According to HSE, interstitial H in Zn3BeO4 in Pmn21 (remark: further charges may be stable) has an E(-/+) - E_VBM of 3.34 eV and an E_CBM - E(-/+) of 0.14 eV.
According to r²SCAN+rVV10, a-Ga16.9Zn16.9In9.5O56.6 (remark: a learned potential made the glass) has a harmonic heat capacity at 100 K of 0.207 J/(g K), a harmonic heat capacity at 150 K of 0.296 J/(g K), a harmonic heat capacity at 200 K of 0.364 J/(g K), a harmonic heat capacity at 250 K of 0.415 J/(g K), a harmonic heat capacity at room temperature of 0.452 J/(g K) and a harmonic heat capacity at 400 K of 0.499 J/(g K).
At the r²SCAN level, tetragonal NiSbO4 in #109 shows a net magnetization of 0.17 μB/atom.
At the r²SCAN level, Ba2SrSbO6 in Fm-3m shows an O-site μ_spin magnitude (incl. SOC) of 0.16 μ_B and a net spin moment μS from a spin-orbit calculation of 1.00 μB per formula unit.
According to r²SCAN+U+rVV10, rhombohedral CsMn2SbCl8 in #155 has a calculated band gap Eg of 3.05 eV.
At the HSE level, Ca2Zn2SiAl in P-6m2 (remark: doubtful: it relaxed to a cell whose proportions differ from the given one's by over 8%) shows an electronic DOS in a window of about ±0.2 eV centered on the Fermi energy of 0.409 states/eV per atom.
At the r²SCAN level, rhombohedral CrZrSe3 in #148 shows a m(Cr) of 3.33 μ_B, a m(Zr) of 0.30 μ_B and a m(Se) of -0.07 μ_B.
According to HSE06 with r²SCAN's spin-orbit shift, a PtSe2/TiNBr van der Waals heterostructure has a calculated energy gap of TiNBr of 1.597 eV and a calculated energy gap of PtSe2 of 1.741 eV.